Simulation summary

Within r2SCAN meta-GGA, Ca6ZnIn5 [Cmmm, #65] is found to have a ΔEf of -0.52 eV per atom.

Within r²SCAN+rVV10, MnNb3S6 [P3m1, #156] is found to have a ΔEf of -1.20 eV per atom.